First-principles data

* MgMn2As2 in P-3m1: r2SCAN electron DOS mass 3.13 mₑ, minimum directional electron effective mass 1.18 mₑ, largest principal value of the conduction-band effective mass tensor 1.23 mₑ, CB to CB+1 separation ΔE at the CBM k-point 0.66 eV, m*_DOS,h 1.41 mₑ, lowest hole effective mass in any crystal direction 0.31 mₑ
* Lu2MgSe4 in Fd-3m, cubic: r2SCAN+rVV10 electron DOS mass 0.38 mₑ, minimum directional electron effective mass 0.40 mₑ, largest principal value of the conduction-band effective mass tensor 0.40 mₑ, CB to CB+1 separation ΔE at the CBM k-point 0.54 eV, m*_DOS,h 2.06 mₑ, lowest hole effective mass in any crystal direction 0.89 mₑ